Calculated properties

SevenNet-l3i5 (machine-learned potential) gives monoclinic Bi2Pd a volume of the unit cell (Z = 4) of 313.6 Å³.

DFT (PBEsol) predicts that Mg2HfZn3 [P4/mmm] has a volume of the unit cell of 102.4 Å³ and a number of atoms in the cell of 6.

DFT (PBE) gives TmCoS3 [Pnma] a volume of the unit cell of 332.8 Å³ and a number of atoms in the cell of 20.

rev-vdW-DF2 predicts that PtSiCSn [R3m] has a volume of the unit cell (hexagonal axes) of 184.9 Å³ and a number of atoms in the cell of 12.

MACE-MPA-0 (machine-learned potential) gives Zn5SeTe4 [R3m] a volume of the unit cell (hexagonal axes) of 858.6 Å³ and a number of formula units Z of 3.

HSE06 hybrid DFT gives NiCu3Al2 [P-3m1] a volume of the unit cell of 76.67 Å³ and a number of formula units Z of 1.

DFT-LDA predicts that Li2TaNbO6 [C2] has a volume of the unit cell of 227.9 Å³ and a number of atoms in the cell of 20.

DFT-LDA gives MgZnSeS [P1] a volume of the unit cell of 170.4 Å³ and a number of formula units Z of 2.

HISS+SOC gives SrCaMg2 [C2/m] a volume of the unit cell of 279.2 Å³, a number of formula units Z of 2 and a volume per atom of 34.90 Å³.

rSCAN predicts that H4NiO2Cl2 [C2/m] has a volume of the unit cell (Z = 2) of 207.8 Å³.

r2SCAN+U predicts that LaYTi2O6 [Pmc2_1] has a volume of the unit cell of 243.2 Å³ and a number of atoms in the cell of 20.

DFT-LDA predicts that Sc3Pb [Pm-3m] has a volume of the unit cell of 86.74 Å³ and a number of formula units Z of 1.

DFT (PBEsol) predicts that Na2YInO4 [P2/m] has a volume of the unit cell (Z = 1) of 104.4 Å³.

DFT-LDA gives B2 WMo a volume of the unit cell of 30.36 Å³ and a number of formula units Z of 1.

r2SCAN+rVV10 predicts that InAlSe3 [P6_1] has a volume of the unit cell (Z = 6) of 796.5 Å³ and a volume per atom of 26.55 Å³.

r2SCAN meta-GGA gives Ac2Ti3O9 [P4/mmm] a volume of the unit cell of 183.4 Å³ and a number of formula units Z of 1.

PET-OMAD-S (machine-learned potential) predicts that InGaAlAs3 [Imm2] has a volume of the unit cell (12 atoms) of 294.4 Å³.

r2SCAN meta-GGA gives CaZnOS [P6_3mc] a volume of the unit cell of 138.1 Å³ and a number of formula units Z of 2.

r2SCAN meta-GGA gives L21 Rh2MnGe a volume of the unit cell (Z = 4) of 220.2 Å³.

r2SCAN meta-GGA gives AgSnAs [C2] a volume of the unit cell (Z = 4) of 302.9 Å³ and a volume per atom of 25.25 Å³.

MACE-MPA-0 (machine-learned potential) gives Ga2InN3 [P-3m1] a volume of the unit cell of 64.58 Å³, a number of atoms in the cell of 6 and a volume per atom of 10.76 Å³.

DFT (PBEsol) gives W6PbGe2P3 [Cmm2] a volume of the unit cell (24 atoms) of 371.5 Å³.

r2SCAN+rVV10 predicts that Bi4Te3Se3 [Cm] has a volume of the unit cell of 641.8 Å³ and a number of atoms in the cell of 20.

DFT (PBE) gives PbCdTe2 [R-3m] a volume of the unit cell (hexagonal axes, 12 atoms) of 386.6 Å³.

PET-OMat-S (machine-learned potential) gives SrBaZrVO6 [F-43m] a volume of the unit cell of 542.4 Å³, a number of atoms in the cell of 40 and a volume per atom of 13.56 Å³.

r2SCAN-L gives WCu4Al3 [P4/mmm] a volume of the unit cell of 105.1 Å³ and a number of atoms in the cell of 8.

HISS+SOC gives TiPtGe [P2_1/m] a volume of the unit cell of 91.67 Å³ and a number of atoms in the cell of 6.

PET-MAD-S 1.6 (machine-learned potential) predicts that RbPBr6 [C2/m] (remark: doubtful: it relaxed to a cell whose proportions differ from the given one's by over 8%) has a volume of the unit cell (16 atoms) of 547.5 Å³ and a volume per atom of 34.22 Å³.

HSE06+D3 predicts that AgCuS [Pnma] has a volume of the unit cell (12 atoms) of 199.2 Å³.

r2SCAN meta-GGA predicts that Zr2Ga3 [Fdd2] has a volume of the unit cell (40 atoms) of 718.0 Å³.

HSE06 hybrid DFT predicts that Al3PBiSb [P3m1] has a volume of the unit cell (Z = 2) of 323.6 Å³ and a volume per atom of 26.97 Å³.

DFT (PBE) predicts that PtPdNi2Si4 [Pm] has a volume of the unit cell of 110.4 Å³, a number of formula units Z of 1 and a volume per atom of 13.80 Å³.